Calculated properties

Crystal, Space group, Theory, Result
Ag2ZnSiS4, No. 7, PET-OMAD-S+D3(BJ) (machine-learned potential), volume of the conventional unit cell (16 atoms) 312.9 Å³
intermetallic Lu3V8Ru3Ga, No. 221, GGA-PBE, volume of the conventional unit cell 245.7 Å³; number of formula units Z 1
PbHgSe2 (lead mercury selenide), No. 156, LDA, volume of the conventional unit cell 128.3 Å³; number of formula units Z 1
intermetallic HfMnPdRh, No. 216, GGA-PBEsol, volume of the conventional unit cell 249.6 Å³; number of atoms in the cell 16; volume per atom 15.60 Å³
FeB-type YNi, -, PET-OMAD-S (machine-learned potential), volume of the conventional unit cell (8 atoms) 154.9 Å³
Hf3Te (hafnium telluride), No. 221, MS0, volume of the conventional unit cell 83.10 Å³; number of atoms in the cell 4
Ca2ZrO3 (calcium zirconium oxide), No. 11, r²SCAN, volume of the conventional unit cell 155.8 Å³; number of atoms in the cell 12; volume per atom 12.98 Å³
ordered In0.5Al0.5As, No. 156, r²SCAN, volume of the conventional unit cell 102.1 Å³; number of atoms in the cell 4